First-principles data

formula, space group, theory, remark, result
CoSbS, No. 61, r2SCAN+SOC, "The undoped crystal's own electrons and holes change the coefficient by 10 μV/K or more up to 10¹⁹ per cm³ at 600 K and up to 10²⁰ at 900 K, and the second set's often at heavier doping and lower temperature too. Those values, of which some even have their sign reversed, hang on the gap, and on giving electrons and holes the same relaxation time. r2SCAN usually makes a gap too narrow. HSE06 gives these bands a gap of 1.32 eV", undoped conductivity over relaxation time (300 K) 1.8e-05 ×10¹⁸ per Ω m s; undoped conductivity over relaxation time (600 K) 0.025 ×10¹⁸ per Ω m s; undoped conductivity over relaxation time (900 K) 0.35 ×10¹⁸ per Ω m s
Zn₂Ni₃O₈, No. 12, r2SCAN+U+SOC, "The undoped crystal's own electrons and holes change the coefficient by 10 μV/K or more up to 10¹⁹ per cm³ at 900 K, and the second set's often at heavier doping and lower temperature too. Those values hang on the gap, and on giving electrons and holes the same relaxation time. HSE06 gives these bands a gap of 2.32 eV", "undoped conductivity over relaxation time (best conducting, 600 K) 0.00071 ×10¹⁸ per Ω m s; undoped conductivity over relaxation time (best conducting, 900 K) 0.035 ×10¹⁸ per Ω m s; undoped conductivity over relaxation time (second, 600 K) 0.00058 ×10¹⁸ per Ω m s; undoped conductivity over relaxation time (second, 900 K) 0.029 ×10¹⁸ per Ω m s; undoped conductivity over relaxation time (third, 600 K) 0.00033 ×10¹⁸ per Ω m s; undoped conductivity over relaxation time (third, 900 K) 0.016 ×10¹⁸ per Ω m s"
Zr₂TiNi₂Pd₂As₄, No. 6, HSE06+SOC, -, "undoped conductivity over relaxation time (best conducting, 300 K) 26 ×10¹⁸ per Ω m s; undoped conductivity over relaxation time (best conducting, 600 K) 30 ×10¹⁸ per Ω m s; undoped conductivity over relaxation time (best conducting, 900 K) 36 ×10¹⁸ per Ω m s; undoped conductivity over relaxation time (second, 300 K) 20 ×10¹⁸ per Ω m s; undoped conductivity over relaxation time (second, 600 K) 23 ×10¹⁸ per Ω m s; undoped conductivity over relaxation time (second, 900 K) 26 ×10¹⁸ per Ω m s"
YbCuBi, No. 186, r2SCAN+SOC, "The undoped crystal's own electrons and holes change the coefficient by 10 μV/K or more up to 10²¹ per cm³ at 300 K, up to 10²¹ at 600 K and up to 10²¹ at 900 K, and the second set's often at heavier doping and lower temperature too. Those values, of which some even have their sign reversed, hang on the overlap, and on giving electrons and holes the same relaxation time. r2SCAN can close a real gap. HSE06 gives these bands no gap", "undoped conductivity over relaxation time (a, 300 K) 69 ×10¹⁸ per Ω m s; undoped conductivity over relaxation time (a, 600 K) 110 ×10¹⁸ per Ω m s; undoped conductivity over relaxation time (a, 900 K) 150 ×10¹⁸ per Ω m s; undoped conductivity over relaxation time (c, 300 K) 25 ×10¹⁸ per Ω m s; undoped conductivity over relaxation time (c, 600 K) 37 ×10¹⁸ per Ω m s; undoped conductivity over relaxation time (c, 900 K) 52 ×10¹⁸ per Ω m s"
CaMg2As2, P-3m1, r2SCAN+SOC, -, "undoped conductivity over relaxation time (a, 900 K) 0.00053 ×10¹⁸ per Ω m s; undoped conductivity over relaxation time (c, 900 K) 0.00033 ×10¹⁸ per Ω m s"
HoP5, P21/m, DFT-HSE06, -, "undoped conductivity over relaxation time (third, 300 K) 2.4e-06 ×10¹⁸ per Ω m s; undoped conductivity over relaxation time (third, 600 K) 0.0046 ×10¹⁸ per Ω m s; undoped conductivity over relaxation time (third, 900 K) 0.076 ×10¹⁸ per Ω m s"
GeP3, R-3m, r2SCAN+SOC, "The undoped crystal's own electrons and holes change the coefficient by 10 μV/K or more up to 10²¹ per cm³ at 300 K, up to 10²¹ at 600 K and up to 10²¹ at 900 K, and the second set's often at heavier doping and lower temperature too. Those values hang on the overlap, and on giving electrons and holes the same relaxation time. r2SCAN can close a real gap. HSE06 gives these bands no gap", undoped conductivity over relaxation time (300 K) 380 ×10¹⁸ per Ω m s; undoped conductivity over relaxation time (600 K) 380 ×10¹⁸ per Ω m s; undoped conductivity over relaxation time (900 K) 380 ×10¹⁸ per Ω m s
Zr₂TlC MAX phase, -, r2SCAN+SOC, "The undoped crystal's own electrons and holes change the coefficient by 10 μV/K or more up to 10²¹ per cm³ at 300 K, up to 10²¹ at 600 K and up to 10²¹ at 900 K, and the second set's often at heavier doping and lower temperature too. Those values hang on the overlap, and on giving electrons and holes the same relaxation time. r2SCAN can close a real gap. HSE06 gives these bands no gap", "undoped conductivity over relaxation time (a, 300 K) 410 ×10¹⁸ per Ω m s; undoped conductivity over relaxation time (a, 600 K) 410 ×10¹⁸ per Ω m s; undoped conductivity over relaxation time (a, 900 K) 400 ×10¹⁸ per Ω m s; undoped conductivity over relaxation time (c, 300 K) 53 ×10¹⁸ per Ω m s; undoped conductivity over relaxation time (c, 600 K) 54 ×10¹⁸ per Ω m s; undoped conductivity over relaxation time (c, 900 K) 55 ×10¹⁸ per Ω m s"
Sr₆Se₅, No. 12, r2SCAN+SOC, "The undoped crystal's own electrons and holes change the coefficient by 10 μV/K or more up to 10¹⁸ per cm³ at 300 K, up to 10²⁰ at 600 K and up to 10²⁰ at 900 K, and the second set's often at heavier doping and lower temperature too. Those values, of which some even have their sign reversed, hang on the gap, and on giving electrons and holes the same relaxation time. r2SCAN usually makes a gap too narrow. HSE06 gives these bands a gap of 0.71 eV", "undoped conductivity over relaxation time (third, 300 K) 0.0018 ×10¹⁸ per Ω m s; undoped conductivity over relaxation time (third, 600 K) 0.28 ×10¹⁸ per Ω m s; undoped conductivity over relaxation time (third, 900 K) 1.7 ×10¹⁸ per Ω m s"
CuCo₄GaS₈, No. 216, r2SCAN+SOC, "The undoped crystal's own electrons and holes change the coefficient by 10 μV/K or more up to 10¹⁸ per cm³ at 600 K and up to 10²⁰ at 900 K, and the second set's often at heavier doping and lower temperature too. Those values, of which some even have their sign reversed, hang on the gap, and on giving electrons and holes the same relaxation time. r2SCAN usually makes a gap too narrow. HSE06 gives these bands a gap of 1.56 eV", undoped conductivity over relaxation time (600 K) 0.0084 ×10¹⁸ per Ω m s; undoped conductivity over relaxation time (900 K) 0.23 ×10¹⁸ per Ω m s
Ba2Cu2S3, C2/m, HSE06+SOC, -, undoped conductivity over relaxation time (900 K) 0.00097 ×10¹⁸ per Ω m s
rhombohedral Bi2Te3, R-3m, r2SCAN+SOC, "The undoped crystal's own electrons and holes change the coefficient by 10 μV/K or more up to 10¹⁹ per cm³ at 300 K, up to 10²⁰ at 600 K and up to 10²⁰ at 900 K, and the second set's often at heavier doping and lower temperature too. Those values hang on the gap, and on giving electrons and holes the same relaxation time. r2SCAN usually makes a gap too narrow. HSE06 gives these bands a gap of 0.09 eV", "undoped conductivity over relaxation time (a, 300 K) 0.91 ×10¹⁸ per Ω m s; undoped conductivity over relaxation time (a, 600 K) 4.9 ×10¹⁸ per Ω m s; undoped conductivity over relaxation time (a, 900 K) 10 ×10¹⁸ per Ω m s; undoped conductivity over relaxation time (c, 300 K) 0.23 ×10¹⁸ per Ω m s; undoped conductivity over relaxation time (c, 600 K) 1.2 ×10¹⁸ per Ω m s; undoped conductivity over relaxation time (c, 900 K) 2.6 ×10¹⁸ per Ω m s"
stannite-type Cu₂CdSnTe₄, -, r2SCAN+SOC, "The undoped crystal's own electrons and holes change the coefficient by 10 μV/K or more up to 10¹⁹ per cm³ at 300 K, up to 10²⁰ at 600 K and up to 10²⁰ at 900 K, and the second set's often at heavier doping and lower temperature too. Those values, of which some even have their sign reversed, hang on the gap, and on giving electrons and holes the same relaxation time. r2SCAN usually makes a gap too narrow. HSE06 gives these bands a gap of 0.51 eV", undoped conductivity over relaxation time (300 K) 0.49 ×10¹⁸ per Ω m s; undoped conductivity over relaxation time (600 K) 2.1 ×10¹⁸ per Ω m s; undoped conductivity over relaxation time (900 K) 4.5 ×10¹⁸ per Ω m s
Bi₃CuS₅, No. 12, HSE06+SOC, -, "undoped conductivity over relaxation time (third, 300 K) 0.00045 ×10¹⁸ per Ω m s; undoped conductivity over relaxation time (third, 600 K) 0.027 ×10¹⁸ per Ω m s; undoped conductivity over relaxation time (third, 900 K) 0.11 ×10¹⁸ per Ω m s"
AlSiTe₃, No. 162, HSE06+SOC, -, "undoped conductivity over relaxation time (a, 900 K) 0.0015 ×10¹⁸ per Ω m s; undoped conductivity over relaxation time (c, 900 K) 0.00072 ×10¹⁸ per Ω m s"
Na₂OsO₄, No. 189, HSE06+SOC, "The electrons are so heavy that they may hop rather than move in bands, which the calculation assumes", undoped conductivity over relaxation time (900 K) 0.00046 ×10¹⁸ per Ω m s